Computed values

We ran r2SCAN with spin–orbit coupling on holes in BaAl2O4 (P6322) and found that its Seebeck coefficient at 300 K (doping 1e+18 per cm³) is 780 μV/K, its Seebeck coefficient at 300 K (doping 1e+19 per cm³) is 582 μV/K, its Seebeck coefficient at 300 K (doping 1e+20 per cm³) is 383 μV/K and its Seebeck coefficient at 300 K (doping 1e+21 per cm³) is 186 μV/K.
We ran r2SCAN+rVV10 on barium cadmium protactinium sulfide (Ba₂CdPaS₅) (Cmc2₁) and found that its largest spin moment within a sphere is 0.92 μB.
When manganese vanadium oxide (Mn₃VO₆) (Cmc2₁) is calculated with r2SCAN+U, the largest spin moment within a sphere is 4.16 μB, the mean spin splitting in the top 1 eV of filled states is 0.014 eV, the mean spin splitting in the bottom 1 eV of empty states is 0.007 eV and the best other order less best altermagnet is 1.0 meV per magnetic atom.
We ran r2SCAN+rVV10 on sodium uranium plutonium selenide (Na₄UPu₃Se₈) (R3̄m) and found that its nearest neighbours (U–Se) is 2.92 Å, its nearest neighbours (Pu–Se) is 2.93 Å and its nearest neighbours (Na–Se) is 3.02 Å.
We ran HSE06 hybrid DFT on C₁₅H₁₃ClN₂O₂ (P1̄) and found that its calculated band gap is 3.5 eV.
We ran r2SCAN+rVV10 on sodium protactinium selenide (Na₂PaSe₃) (C2/m) and found that its largest spin moment within a sphere is 0.98 μB.
When Sc2Br2Cl (C2/m) is calculated with r2SCAN+rVV10, the mean electron effective mass is 2.40 electron masses.
We ran r2SCAN+rVV10 shifted to the HSE06 gap on C₂₂H₁₆Cd₂N₆O₈ (P1̄) and found that its refractive index at long wavelengths is 1.80, its electronic permittivity is 3.24, its refractive index at 589 nm is 1.87, its birefringence at long wavelengths is 0.345, its birefringence at 589 nm is 0.428 and its Abbe number is 11.
When C₃H₉Cl₂CuNO₂ (P2₁/c) is calculated with r2SCAN+rVV10, the magnetisation is 0.062 T.
When GaAl₄N₂P₃ (I4̄m2) is calculated with SG4, the lowest optical phonon at the zone centre (negative if imaginary) is 82.31 cm⁻¹.
When C₁₀H₁₂CuN₄O₄ (P2₁/c) is calculated with r2SCAN+rVV10, the shear modulus is 9.1 GPa, the Young's modulus is 23.3 GPa, the Poisson ratio is 0.28, the density is 1.82 g/cm³, the hydrostatic bulk modulus is 16.2 GPa and the universal anisotropy index is 4.4.
We ran r2SCAN meta-GGA on intermetallic LiAu₂ (Cmcm) and found that its field gradient Vzz (Li) is -0.05 ×10²¹ V/m², its field gradient's asymmetry (Li) is 0.65, its quadrupole coupling size (Li) is 0.048 MHz and its highest NQR line (Li) is 0.025 MHz.
We ran r2SCAN meta-GGA on the Ca₉Ge₃O₂ (011̄2) surface (P3̄m1) (same orientation, cut at a different position) (remark: may be polar) and found that its surface energy is 1.2 J/m².
We ran r2SCAN meta-GGA on intermetallic Hf₂Ir₅Sn (Pbam) and found that its electrons per atom (filled shells, Hf 5d) is 3.0, its band centre from the Fermi level (filled shells, Hf 5d) is -3.71 eV, its electrons per atom (filled shells, Ir 5d) is 8.0, its band centre from the Fermi level (filled shells, Ir 5d) is -3.18 eV, its electrons per atom (filled shells, Sn 5s) is 1.3 and its band centre from the Fermi level (filled shells, Sn 5s) is -9.12 eV.
We ran GGA-PBEsol on orthorhombic BaSi2 (Pnma) (+1% uniaxial strain along [001]) (remark: doubtful) and found that its mean electronic relative permittivity is 13.93 and its long-wavelength refractive index (mean over directions) is 3.732.
When intermetallic WMo₈ (I4/mmm) ((100)-plane biaxial strain: +2.4%) is calculated with EAM (force field), the lowest optical phonon at the zone centre (negative if imaginary) is 116.1 cm⁻¹.
We ran r2SCAN meta-GGA on zinc indium chromium sulfide (ZnInCrS₄) (Imma) and found that its highest phonon frequency is 376 cm-1, its highest longitudinal phonon frequency at gamma is 376 cm-1, its mean phonon frequency is 220 cm-1, its Debye temperature of the mean phonon frequency is 422 K, its widest phonon gap is 0 cm-1 and its zero point energy is 40.9 meV/atom.
We ran HSE06 hybrid DFT on Al4GeSiTe2 (P3m1) and found that its birefringence at 248 nm on HSE06's bands is 1.214 and its refractive index at 248 nm on HSE06's bands is 2.54.
When scandium titanium sulfide (ScTiS₃) (C2/m) is calculated with r2SCAN meta-GGA, the net magnetic moment is 0.0 μB per atom.
When calcium magnesium hydride (CaMg₂H₆) (P4/mmm) ((110)-plane biaxial strain: +2.4%) is calculated with DFT-LDA, the calculated smallest direct gap is 1.960 eV.
We ran HSE06+D3 on CuBe2GaTe4 (I-42m) and found that its calculated band gap is 1.5 eV.
We ran r2SCAN meta-GGA on Sb-121 Moessbauer spectrometry of Ba₂PrSbO₆ (R3̄) and found that its isomer shift against InSb (Sb) is 8.18 mm/s, its quadrupole coupling (Sb) is -0.09 mm/s, its field gradient Vzz (Sb) is 0.21 ×10²¹ V/m² and its field gradient's asymmetry (Sb) is 0.00.
We ran r2SCAN meta-GGA on intermetallic Fe₅Ni₄ (I4/mmm) and found that its unscreened plasma energy of free electrons is 6.19 eV, its lowest plasmon is 12.01 eV, its plasmonic quality −ε1/ε2 at 633 nm is 0.28, its sunlight absorbed by an opaque piece is 34 %, its daylight through a 10 nm film is 18 % and its width of hyperbolic range is 0.00 eV.
When C₁₁H₇N₅ (Cc) is calculated with r2SCAN+rVV10, the energy above hull is 277 meV/atom, the cohesive energy is 5.33 eV/atom and the density is 1.51 g/cm³.